Calculated properties

According to DFT-PBEsol, tetragonal MnMoO4 (space group P4/nbm) (remark: not the ground state) has a magnetic moment of 5.00 μB/formula unit.

According to DFT-r2SCAN, cubic Sc6Au2CO (space group Fm-3m) has a magnetic moment of 1.69 μB/formula unit.

At the PBE+rVV10L level, trigonal CrMoCN (space group P3m1) (remark: another spin order may be lower) shows a total spin moment per formula unit of 0.77 μB.

According to DFT-PBE, tetragonal TmMn2B2C (space group I4/mmm) (remark: another spin order may be lower) has a magnetic moment of 6.27 μB per formula unit.